HSEsol predicts that Nb10SnPb (C2/m) has a conventional cell volume (24 atoms) of 433.9 Å³ and a volume per atom of 18.08 Å³.
DFT-r2SCAN gives Rh5Sn (No. 155) a conventional cell volume (hexagonal axes, 18 atoms) of 264.0 Å³ and a volume per atom of 14.67 Å³.
N12 predicts that GaB4As5 (Cm) has a conventional cell volume (Z = 2) of 299.1 Å³.
PET-MAD-S 1.6 (machine-learned potential) predicts that BeCu2PbTe4 (No. 82) has a conventional cell volume of 449.0 Å³ and a number of atoms in the cell of 16.
DFT-r2SCAN gives Ti4CuGaC2 (No. 187) a conventional cell volume (Z = 1) of 106.0 Å³.
DFT-HSE06 predicts that Ba2MgO3 (No. 71) (remark: doubtful: two programs disagree under PBEsol) has a conventional cell volume of 203.2 Å³ and a number of atoms in the cell of 12.
DFT (LDA) gives PbSi7 (No. 38) a conventional cell volume of 341.1 Å³ and a number of atoms in the cell of 16.
DFT-r2SCAN gives Ba2CoPtN (No. 123) (remark: not the ground state; doubtful) a conventional cell volume of 113.0 Å³ and a number of atoms in the cell of 5.